{"compound": "Sc₄SiSe₃", "space_group": "I4/mmm", "method": "r²SCAN", "pressure coefficient dω/dp of the highest optical phonon [cm-1/GPa]": 3.8, "Grueneisen coefficient of the highest-lying vibrational mode": 0.88, "lowest mode Grüneisen constant from 50 cm-1 upwards": -0.1, "bulk modulus B [GPa]": 84}
{"compound": "AlPSe₃S", "space_group": "P1", "method": "r²SCAN+rVV10", "distance to the convex hull [meV per atom]": 10, "cohesive energy [eV/atom]": 3.60, "density [g/cm³]": 3.63}